First-principles data

Calculations on BiZn₄Au₃Ba₂ [P4̄m2] with r²SCAN yield an energy above the convex hull of 99 meV atom⁻¹, an E_coh per atom of 2.75 eV atom⁻¹, a total DOS at the Fermi energy of 0.39 per eV per atom, a bare linear specific-heat coefficient γb of 9.3 mJ/(mol K²), a volumetric mass density of 9.31 g/cm^3 and a SOC-corrected formation energy of -0.505 eV atom⁻¹.
With r²SCAN, we obtain for Mn₄₁Co₄₀B₁₉ glass (remark: a learned potential made the glass) a phonon entropy at 300 K of 3.16 k_B per atom and a ZPE of 46.6 meV atom⁻¹.
With r²SCAN, we obtain for In₃AuY [I4mm] an energy above the convex hull of 113 meV atom⁻¹, an E_coh per atom of 3.40 eV atom⁻¹, a total DOS at the Fermi energy of 0.23 per eV per atom, a bare linear specific-heat coefficient γb of 2.65 mJ/(mol K²), a volumetric mass density of 8.61 g/cm^3 and a SOC-corrected formation energy of -0.471 eV atom⁻¹.
Calculations on MnFeN2 [R3m] with r²SCAN yield an energy above the convex hull of 73 meV atom⁻¹, an E_coh per atom of 4.66 eV atom⁻¹, a total DOS at the Fermi energy of 0.38 per eV per atom, a bare linear specific-heat coefficient γb of 3.60 mJ/(mol K²) and a volumetric mass density of 5.33 g/cm^3.
Calculations on Bi₃Au₈Sr [P3m1] with r²SCAN yield an energy above the convex hull of 53 meV atom⁻¹, an E_coh per atom of 3.20 eV atom⁻¹, a total DOS at the Fermi energy of 0.21 per eV per atom, a bare linear specific-heat coefficient γb of 6.0 mJ/(mol K²), a volumetric mass density of 14.4 g/cm^3 and a SOC-corrected formation energy of -0.172 eV atom⁻¹.
Calculations on TaTi₂MgO₆ [R3] ((0001)-plane biaxial strain: -0.8%) with PBEsol+DMFT yield an electronic specific heat coefficient of 19.83 mJ/(mol K²).
With r²SCAN, we obtain for Zn-doped CoSn₃ (Zn on 10/24 Sn sites) (remark: it fails the test of stability) a volume change on formation from the elements of -0.61 %, a ΔfH of 0.0050 eV/atom and an energy above the convex hull of competing phases of 0.0354 eV/atom.
Calculations on IrAgNiCo [Pmm2] (uniaxial [010] strain of -1%) with PBEsol+DMFT yield an electronic specific heat coefficient of 59.36 mJ/(mol K²).